Simulation summary

Crystal  Symmetry  Method  Result
tetragonal sodium mercury tin selenide (Na₂HgSnSe₄)  No. 121  DFT-LDA  conventional cell volume 378.3 Å³; number of atoms in the cell 16
cubic Ti-Rh compound TiRh₃  No. 221  RPBE  conventional cell volume 58.41 Å³; number of atoms in the cell 4
monoclinic Sc₂Al₃BN₆  No. 8  PET-OMAD-S+D3(BJ) (machine-learned potential)  conventional cell volume (Z = 2) 251.4 Å³; volume per atom 10.47 Å³
Au4Pb4BiSb3  P-43m  PET-OMAD-S (machine-learned potential)  conventional cell volume 325.6 Å³; number of formula units Z 1
rhombohedral platinum nickel silicide (PtNiSi₄)  No. 166  r²SCAN  conventional cell volume (hexagonal axes) 262.4 Å³; number of atoms in the cell 18; volume per atom 14.58 Å³
monoclinic sodium silver gold carbide (Na₃Ag₂AuC₆)  No. 12  r²SCAN  conventional cell volume (24 atoms) 437.6 Å³
orthorhombic Pt-Pd-Ga compound Pt₆Pd₅Ga  No. 71  GGA-PBEsol  conventional cell volume 352.4 Å³; number of atoms in the cell 24; volume per atom 14.68 Å³
orthorhombic PbGe₂SSe₂  No. 44  MACE-MPA-0 (machine-learned potential)  conventional cell volume (12 atoms) 303.6 Å³